Simulation summary

| crystal | symmetry | functional | remark | result |
|---|---|---|---|---|
| V2AlC MAX phase | P63/mmc | PET-OMat-S (machine-learned potential) | - | unit cell volume 96.14 Å³; number of atoms in the cell 8 |
| cubic PrPd2In | Fm-3m | GGA-PBEsol | - | unit cell volume (16 atoms) 313.4 Å³ |
| cubic LiGaSi | F-43m | r²SCAN | - | unit cell volume (12 atoms) 197.9 Å³; volume per atom 16.49 Å³ |
| hexagonal Co3Ge2 | P-6m2 | PET-OMat-S (machine-learned potential) | - | unit cell volume (Z = 1) 65.03 Å³ |
| cubic iron | Fm-3m | DFT-LDA | doubtful | unit cell volume (4 atoms) 38.66 Å³; volume per atom 9.666 Å³ |
| tetragonal MnCo5Pd2 | I4/mmm | MACE-MPA-0 (machine-learned potential) | - | unit cell volume (Z = 2) 199.3 Å³; volume per atom 12.45 Å³ |
| TiTaHfCo9 | P4mm | SevenNet-0 (machine-learned potential) | - | unit cell volume (12 atoms) 146.1 Å³ |
| ScAlB2N4 | Pm | GGA-PBEsol | - | unit cell volume (8 atoms) 70.06 Å³; volume per atom 8.758 Å³ |
| K3NbSe2Te2 | Fmm2 | r²SCAN | - | unit cell volume (32 atoms) 1168 Å³ |
| cubic LiAgO | F-43m | SevenNet-0 (machine-learned potential) | - | unit cell volume 160.1 Å³; number of formula units Z 4 |
| Li2ScHfN3 | R3m | r²SCAN | - | unit cell volume (hexagonal axes) 217.8 Å³; number of atoms in the cell 21; volume per atom 10.37 Å³ |
| monoclinic Ca3Cu8O11 | P2/m | r²SCAN+U | - | unit cell volume 263.8 Å³; number of formula units Z 1 |
| Fe2Cu | I4/mmm | r²SCAN | - | unit cell volume 71.58 Å³; number of formula units Z 2; volume per atom 11.93 Å³ |
| cubic MgMn | Pm-3m | MACE-MPA-0 (machine-learned potential) | not the ground state | unit cell volume 33.77 Å³; number of formula units Z 1 |
| triclinic Ta4O5S5 | P-1 | GGA-PBEsol | - | unit cell volume 325.7 Å³; number of atoms in the cell 14 |
| orthorhombic Ta6Mo2W3Co | Immm | r²SCAN+rVV10 | - | unit cell volume (Z = 2) 388.9 Å³ |
| Sc7Si2Te2 | Imm2 | r²SCAN | - | unit cell volume 488.0 Å³; number of atoms in the cell 22 |
| monoclinic Al2MoO6 | P21/c | r²SCAN | - | unit cell volume (Z = 4) 376.6 Å³ |
| monoclinic Hf2CoP | P21/m | r²SCAN | - | unit cell volume 128.2 Å³; number of atoms in the cell 8; volume per atom 16.03 Å³ |
| rhombohedral SrMgPd2 | R-3m | GGA-PBEsol | - | unit cell volume (hexagonal axes, Z = 3) 270.8 Å³; volume per atom 22.56 Å³ |
| cubic NiFe2 | Fm-3m | r²SCAN | - | unit cell volume (Z = 4) 165.0 Å³ |
| tetragonal SrBaHf2O6 | P4/mmm | DFT-LDA | - | unit cell volume 135.5 Å³; number of formula units Z 1 |
| monoclinic MgCr5Te3Se5 | Cm | r²SCAN | - | unit cell volume (28 atoms) 629.9 Å³; volume per atom 22.50 Å³ |
| Ni4AgCuSn2 | R-3m | revPBE | - | unit cell volume (hexagonal axes, Z = 3) 349.9 Å³ |
| YSc2P3 | P4/mmm | BLYP | - | unit cell volume (12 atoms) 254.2 Å³ |
| orthorhombic Ta2WSi6 | C222 | GGA-PBEsol | - | unit cell volume 251.7 Å³; number of formula units Z 2 |
| rhombohedral Al2AsSb | R3m | SevenNet-l3i5 (machine-learned potential) | - | unit cell volume (hexagonal axes, 12 atoms) 325.0 Å³; volume per atom 27.08 Å³ |
| wurtzite-stannite Cu2CdGeS4 | Pmn21 | r²SCAN | - | unit cell volume (Z = 2) 316.3 Å³ |
| triclinic CaGe2O5 | P-1 | PET-MAD-S 1.6 (machine-learned potential) | - | unit cell volume 181.8 Å³; number of atoms in the cell 16; volume per atom 11.36 Å³ |
| monoclinic As2SeS2 | C2/c | rev-vdW-DF2 | - | unit cell volume 489.4 Å³; number of atoms in the cell 20 |
| cubic Mo4Co2C | Fd-3m | r²SCAN | - | unit cell volume (112 atoms) 1421 Å³ |
| monoclinic antimony(III) selenide | P21/m | PET-OMAD-S (machine-learned potential) | - | unit cell volume 284.1 Å³; number of atoms in the cell 10 |